Within MACE-MPA-0 (machine-learned potential), BaSrTi2O6 (P4/mmm, no. 123) is found to have a volume of the unit cell of 126.9 Å³ and a number of atoms in the cell of 10. Within revPBE+D3(BJ), vacancy-ordered double perovskite Cs2SnI6 is found to have a volume of the unit cell of 1610 Å³ and a number of formula units Z of 4. Within r2SCAN, NaHf5S8 (P2/m, no. 10) is found to have a volume of the unit cell (14 atoms) of 291.1 Å³ and a volume per atom of 20.79 Å³. Within HSE12, Cs2CaTe2 (Ibam) is found to have a volume of the unit cell of 1016 Å³, a number of formula units Z of 4 and a volume per atom of 50.80 Å³.